{"formula": "Ni2GaO4", "sg": "Fd-3m", "xc": "hybrid DFT (HSE06)", "magnitude of the largest Ni magnetic moment within atomic spheres [μ_B]": 1.48}
{"formula": "ScHfV2O6", "sg": "P1", "xc": "hybrid DFT (HSE06)", "magnitude of the largest V magnetic moment within atomic spheres [μ_B]": 2.13}
{"formula": "MgIrNbO6", "sg": "P4_2nm", "xc": "hybrid DFT (HSE06)", "magnitude of the largest Ir magnetic moment within atomic spheres [μ_B]": 0.86, "magnitude of the largest O magnetic moment within atomic spheres [μ_B]": 0.15}
{"formula": "NpTiCl6", "sg": "C2/m", "xc": "hybrid DFT (HSE06)", "magnitude of the largest Np magnetic moment within atomic spheres [μ_B]": 3.67, "magnitude of the largest Ti magnetic moment within atomic spheres [μ_B]": 0.85}
{"formula": "NbW2Te2Se4", "sg": "P3m1", "xc": "hybrid DFT (HSE06)", "magnitude of the largest Nb magnetic moment within atomic spheres [μ_B]": 0.39, "magnitude of the largest Te magnetic moment within atomic spheres [μ_B]": 0.12}
{"formula": "Mn(OH)F", "sg": "R3m", "xc": "hybrid DFT (HSE06)", "magnitude of the largest Mn magnetic moment within atomic spheres [μ_B]": 4.23}
{"formula": "Tl2CuCo3F12", "sg": "P1", "xc": "hybrid DFT (HSE06)", "magnitude of the largest Co magnetic moment within atomic spheres [μ_B]": 3.17, "magnitude of the largest Cu magnetic moment within atomic spheres [μ_B]": 0.82, "magnitude of the largest F magnetic moment within atomic spheres [μ_B]": 0.15}